When a (22-3)-oriented LiVO₄H₂ surface (C2/c, monoclinic) is calculated with r2SCAN+rVV10, the surface formation energy is 0.6 J/m2.
When a (101)-oriented SnAuCu surface (I4/mmm, tetragonal) (terminated by a half-occupied layer of Cu over Sn) is calculated with DFT (r2SCAN), the surface formation energy is 1.0 J/m2.
When the (130) surface of orthorhombic Mn2B (Fddd) is calculated with DFT (r2SCAN), the surface formation energy is 2.6 J/m2.
We ran DFT (r2SCAN) on a (110)-oriented In surface (I4/mmm, tetragonal) (terminated by In over In) and found that its surface formation energy is 0.4 J/m2. Measurements on In (I4/mmm) find a mean surface energy of 0.63 J/m² (generally measured just below the melting point).
When the (11-21) surface of UPd2Al3 (P6/mmm) is calculated with DFT (r2SCAN), the surface formation energy is 1.7 J/m2.
When a (10-1)-oriented Ag₅YBa₂S₆ surface (C2/m, monoclinic) (terminated by Ag over Ag) is calculated with DFT (r2SCAN), the surface formation energy is 0.5 J/m2.
When the (11-23) surface of CdS (R3m) is calculated with DFT (r2SCAN), the surface formation energy is 0.6 J/m2.
We ran r2SCAN+D4 on the (0001) surface of P2Te3O14 (R-3m) and found that its surface formation energy is 0.2 J/m2.
When the (20-1) surface of Hf2CoSi2 (C2/m) is calculated with DFT (r2SCAN), the surface formation energy is 2.1 J/m2.
When a (10-12)-oriented Ti₄AlN₅ surface (P3m1, trigonal) is calculated with DFT (r2SCAN), the surface formation energy is 1.7 J/m2.
We ran DFT (r2SCAN) on a (110)-oriented PdMg₆ surface (Cmcm, orthorhombic) (terminated by Mg over 2 Mg) and found that its surface formation energy is 0.8 J/m2.
When a (100)-oriented NiMgP surface (Pnma, orthorhombic) (no spin) is calculated with DFT (r2SCAN), the surface formation energy is 1.2 J/m2.
We ran DFT (r2SCAN) on the (21-30) surface of ScAlO3 (P63/mmc) and found that its surface formation energy is 1.4 J/m2.
When a (001)-oriented Sc₄CO surface (Imma, orthorhombic) is calculated with DFT (r2SCAN), the surface formation energy is 1.3 J/m2.